DFT results

Ba2MoO4 (space group Immm) by r²SCAN+U => volume of the conventional unit cell 221.5 Å³, number of formula units Z 2
YScGaN3 (space group I4mm) by PET-OMAD-S (machine-learned potential) => cell volume V (12 atoms) 144.0 Å³
W2Mo3S6Se4 (space group Cm) by rVV10 => unit-cell volume 590.4 Å³, number of formula units Z 2, volume per atom 19.68 Å³
TiMnPtAl (space group F-43m) by r2SCAN meta-GGA => unit-cell volume (16 atoms) 217.8 Å³, volume per atom 13.61 Å³
BaCo2(AsO4)2 (space group R-3) by r2SCAN meta-GGA => conventional cell volume (hexagonal axes) 509.3 Å³, number of formula units Z 3
NaBiO3 (space group R-3c) by DFT-LDA => conventional cell volume (hexagonal axes, 30 atoms) 392.3 Å³, volume per atom 13.08 Å³
Ba2YCu4O8 (Y124) by r2SCAN meta-GGA => unit-cell volume (Z = 2) 402.9 Å³
YAu3 (space group Pmmn) by vdW-DF-cx => unit cell volume 154.2 Å³, number of atoms in the cell 8
Ta3SbSe10 (space group P4mm) by DFT (PBE) => cell volume 625.6 Å³, number of formula units Z 1, volume per atom 44.69 Å³
CsScS2 (space group R3m) by WC => unit-cell volume (hexagonal axes, 12 atoms) 299.8 Å³
Mg16Sn7Ge8SiP32 (space group I-4) by r²SCANh => unit cell volume 2958 Å³, number of formula units Z 2, volume per atom 23.11 Å³
MgZn3S3Se (space group Amm2) by SevenNet-l3i5 (machine-learned potential) => volume of the unit cell 348.7 Å³, number of formula units Z 2
GeNb2SiSb2 (space group P-4m2) by WC => conventional cell volume 112.0 Å³, number of formula units Z 1
Y2Ag2Zn (space group Immm) by r²SCAN+rVV10 => cell volume V 221.4 Å³, number of formula units Z 2, volume per atom 22.14 Å³
LiLu4AlS8 (space group F-43m) by DFT (PBEsol) => unit-cell volume (56 atoms) 1235 Å³
MgZnPN3 (space group Cc) by r²SCAN+rVV10 => unit cell volume 253.7 Å³, number of atoms in the cell 24
YTaBi2O8 (space group Cmmm) by r2SCAN meta-GGA => volume of the conventional unit cell 341.8 Å³, number of atoms in the cell 24
HgCdTe2 (space group R3m) by r²SCAN+rVV10 => unit cell volume (hexagonal axes) 416.0 Å³, number of formula units Z 3
TaAgCu4 (space group F-43m) by HSE06 hybrid DFT => conventional cell volume 322.4 Å³, number of atoms in the cell 24, volume per atom 13.44 Å³
Ti2CSi MAX phase by mBEEF => unit-cell volume 101.7 Å³, number of atoms in the cell 8
Ta2WN3 (space group P-62m) by DFT (PBE) => cell volume 67.35 Å³, number of formula units Z 1, volume per atom 11.23 Å³
BaAlAgGe2 (space group I-4m2) by DFT (PBEsol) => cell volume (Z = 2) 219.4 Å³
CoAlSi2Te6 (space group R3) by r²SCAN+rVV10 => conventional cell volume (hexagonal axes) 816.0 Å³, number of formula units Z 3, volume per atom 27.20 Å³
HfZrO4 (space group P21/c) by r2SCAN meta-GGA => volume of the unit cell 152.5 Å³, number of atoms in the cell 12, volume per atom 12.71 Å³
WMo3 (space group C2/m) by DFT (PBEsol) => volume of the unit cell 247.1 Å³, number of atoms in the cell 16
MgZn3O4 (space group Cm) by DFT (PBE) => unit cell volume 393.3 Å³, number of atoms in the cell 32
ReOCl4 (space group I4) by r²SCAN+rVV10 => conventional cell volume (12 atoms) 277.8 Å³
Cs2UI6 (space group P-3m1) by PET-OMat-S (machine-learned potential) => unit cell volume (Z = 1) 461.8 Å³
defect chalcopyrite ZnGa2Te4 by DFT (PBE) => unit-cell volume 443.7 Å³, number of atoms in the cell 14
Hf2PtSe3STe2 (space group Cm) by rVV10 => unit cell volume 466.6 Å³, number of formula units Z 2
filled skutterudite CaRu4As12 by r2SCAN meta-GGA => unit cell volume (Z = 2) 620.8 Å³
SrPdMnGe2 (space group F222) by r2SCAN meta-GGA => unit cell volume 398.9 Å³, number of atoms in the cell 20